DFT results

formula; symmetry; system; method; net magnetic moment [μB/atom]
TlCu5S3; #63; -; r2SCAN; 0.00
Cu2ZnTiTe4; #82; -; r2SCAN; 0.00
Fe4Pd15Ag; #123; -; r2SCAN; 0.92
titanium monochloride; #225; -; r2SCAN; 0.00
Sr6PdTi5V12O48; #2; -; r2SCAN; 0.00
Y3MnAl3SiGe; #174; moments aligned ferromagnetically; r2SCAN; 0.25
Cd2SeS; #156; -; HSE06+D3; 0.00
LaZnC; #12; -; r2SCAN; 0.07
HfZn2In; #123; -; r2SCAN; 0.00
YCrTeO6; #163; -; r2SCAN+U; 0.00
V3Te2Se; #194; -; r2SCAN+rVV10; 0.00
Bi2FeTe5; #2; -; r2SCAN+rVV10; 0.03
CuNb2S4; P3m1; -; r2SCAN+rVV10; 0.02
Ba3Lu4O9; #146; -; r2SCAN0; 0.00
MoNi5Pt6; #71; -; r2SCAN; 0.16
TlPu3O9; #2; -; r2SCAN+U; 0.54
FeRh8Pt2; #12; -; r2SCAN; 0.00
Fe4PtPdNi2; #65; pressure: 5 GPa; HSE03; 1.82
Ca2Si; P63/mmc; -; HSE06+D3; 0.00
B19 TiAu; #51; biaxial ε∥ = -2%, (100) plane; PBEsol; 0.18
Na2MnZr2Se6; C2/m; -; r2SCAN+rVV10; 0.00
Ce7Rh3; #186; -; r2SCAN; 0.80
Li3Se4; #2; -; r2SCAN+rVV10; 0.00
RbTiSnCl6; #5; -; r2SCAN+U+rVV10; 0.11
Cs2Ni2RhS4; Fmmm; -; r2SCAN+rVV10; 0.11
CoTi2S4; #227; -; r2SCAN; 0.14
WTi2S6; P-31m; -; LDA; 0.00
MgGe2O5; Pbam; -; HSE06; 0.00
SrAmVO4; I4mm; -; r2SCAN+U; 1.14
IrBi2; #58; -; r2SCAN+rVV10; 0.00
YFeNiP2; #119; -; r2SCAN; 0.37
Sr2ScRhO6; #225; -; r2SCAN; 0.20